Calculated properties

Al<sub>8</sub>Fe<sub>4</sub>Sr (#139) by r²SCAN → bare Drude plasma energy 3.94 eV, minimum Drude plasma frequency over polarization directions 3.41 eV, lowest bulk plasmon energy 16.09 eV, solar absorptivity of the opaque material 44 %, luminous transmittance T<sub>lum</sub> for a 10 nm thin film 27 %, spectral extent of optical hyperbolicity 0.00 eV